{"compound": "red copper oxide", "space_group": "Aem2", "method": "r2SCAN+U", "unit cell volume (Z = 24) [Å³]": 955.4, "volume per atom [Å³]": 13.27}
{"compound": "K2NiH4", "space_group": "I4/mmm", "method": "r²SCAN", "unit cell volume [Å³]": 240.7, "number of atoms in the cell": 14, "volume per atom [Å³]": 17.19}
{"compound": "C4H8AgFN8", "space_group": "P-1", "method": "r2SCAN+rVV10", "volume of the unit cell (44 atoms) [Å³]": 427.7}
{"compound": "TiNbC2", "space_group": "R-3m", "method": "PET-MAD-S 1.6 (machine-learned potential)", "unit cell volume (hexagonal axes) [Å³]": 128.7, "number of atoms in the cell": 12, "volume per atom [Å³]": 10.73}
{"compound": "RbZn2(BO3)Br2", "space_group": "R32", "method": "r²SCAN", "volume of the conventional unit cell (hexagonal axes, 27 atoms) [Å³]": 634.2}
{"compound": "NiCu6Al", "space_group": "P4/mmm", "method": "r2SCAN+rVV10", "volume of the conventional unit cell [Å³]": 91.53, "number of formula units Z": 1}
{"compound": "Cu2HgGeS3Se", "space_group": "Cm", "method": "MACE-MPA-0 (machine-learned potential)", "unit cell volume (16 atoms) [Å³]": 342.1, "volume per atom [Å³]": 21.38}
{"compound": "CsCl-type MoAl", "method": "HSE06", "cell volume (Z = 1) [Å³]": 29.73}